Q: What does GGA-PBEsol give for B2 MgAu in Pm-3m (-2.4% uniaxial strain along [001], other dimensions held)?
A: The average nearest-neighbor distance is 2.800 Å, the shortest Mg nearest-neighbour distance is 2.800 Å and the maximum first-shell bond length around magnesium is 2.800 Å.

Task: estimate the r2SCAN meta-GGA result for Al<sub>9</sub>Ru<sub>2</sub>Sr in P6/mmm.
Answer: ρ<sub>calc</sub> 3.90 g cm⁻³, energy relative to competing phases 50 meV per atom, energy of cohesion 4.34 eV/atom and N(E<sub>F</sub>) 0.35 per eV per atom

Task: estimate the r2SCAN+rVV10 result for CCl<sub>8</sub>Zr in P-1.
Answer: magnitude of the lattice energy 142.4 kJ mol⁻¹

Task: estimate the r2SCAN's bands with HSE06's correction to the gap (without spin-orbit coupling) result for AlGaO<sub>3</sub> in R-3 (temperature: 300, doping: 20).
Answer: calculated bandgap used in the calculation (negative if the bands overlap) 6.08 eV

Q: What does GGA-PBEsol give for WC-type molybdenum mononitride in P-6m2?
A: The phonon-limited electrical resistivity at room temperature in the lowest-resistivity direction is 15.57 μΩ·cm, the resistivity anisotropy ρ<sub>max</sub>/ρ<sub>min</sub> is 1.27, the phonon-limited electrical resistivity at 77 K from the Ziman formula is 1.45 μΩ·cm, the temperature coefficient of resistivity (TCR) due to electron-phonon scattering at room temperature is 0.43 % per K, the Drude transport lifetime τ<sub>tr</sub> at room temperature is 4.4 fs and the PBEsol plasma energy is 7.84 eV.

Q: What does DFT-LDA give for KLaO<sub>2</sub> in R-3m?
A: The calculated energy band gap is 3.60 eV.

Task: estimate the r2SCAN+rVV10 result for Eu2SiSe4 in P21/m.
Answer: ρ<sub>calc</sub> 5.82 g cm⁻³ and energy of cohesion 4.48 eV/atom

Task: estimate the GGA-PBEsol result for layered LiO<sub>2</sub>Rh.
Answer: G<sub>VRH</sub> 51.34 GPa, Hill Young's modulus E<sub>H</sub> 136.3 GPa, C<sub>11</sub> 261.1 GPa, C<sub>12</sub> 122.7 GPa and C<sub>13</sub> 76.74 GPa